Computed values

At the GGA-PBEsol level, a neutral Mg-on-Ag antisite defect in MgAgSn (space group F-43m, #216) (24-atom supercell, elemental reference states) shows a formation energy E_f of 0.67 eV.
According to PET-OMAD-S (machine-learned potential), a neutral H interstitial in TaAu4 (space group C2/m) (30-atom cell, Au-rich) has a formation energy E_f of 0.88 eV.
According to r²SCAN, a neutral vacant C site in Ti2V2C3 (space group C2/m, #12) (C-rich) has a formation energy E_f of 2.08 eV.
At the vdW-DF2 level, a neutral Se vacancy (site 6 of 8) in Hf2ZrTiSe8 (space group P1) (24-atom cell, from the pure elements) (remark: doubtful: it includes the strain energy of another functional's geometry) shows a formation energy E_f of 2.69 eV.
At the r²SCAN level, a neutral vacant O site in Sc2Ti2O7 (space group C2/m, #12) (O-rich) shows a formation energy E_f of 6.04 eV.
At the r2SCAN+SOC level, a neutral Te-on-Hg antisite defect (next to 1 Se and 3 Te) in Cd4Hg2SeTe5 (space group P3m1, #156) (36-atom supercell, elemental reference states) (remark: doubtful: it includes the strain energy of another functional's geometry) shows a formation energy E_f of 1.73 eV.
At the r²SCAN level, a neutral vacant C site in CsMn(SCN)3 (space group P21/c, #14) (Wyckoff position 4e at (0.04, 0.6, 0.08), C-rich limit) shows a formation energy E_f of 1.38 eV.
At the HSE06 level, a neutral Pd-on-Rh antisite defect in Ca4RhPd3 (space group P4/mmm, #123) (32-atom supercell, elemental reference states) (remark: doubtful: it includes the strain energy of another functional's geometry) shows a formation energy E_f of -0.68 eV.
At the r²SCAN level, a neutral vacant Si site in MgSiAsP (space group Cc, #9) (Si-rich) (remark: ends as As on Si's site beside a vacancy of As) shows a formation energy E_f of 2.81 eV.
At the r²SCAN level, a neutral vacant Pr site in Pr2Pd2In (space group P4/mbm, #127) (Pr-rich) shows a formation energy E_f of 3.34 eV.
At the LDA level, a neutral Bi vacancy (site 1 of 3) in MgBi4O8 (space group P-1) (26-atom cell, from the pure elements) shows a formation energy E_f of 6.06 eV.
At the GGA-PBEsol level, a neutral Zn-on-Hf antisite defect (site 1 of 2) in Hf4AuZnC2 (space group P-6m2, #187) (32-atom supercell, elemental reference states) shows a formation energy E_f of 2.79 eV.
According to SevenNet-0 (machine-learned potential), a neutral Te vacancy (next to 1 Sn and 3 V) in V3CrSnTe8 (space group R3m) (26-atom cell, from the pure elements) has a formation energy E_f of 1.21 eV.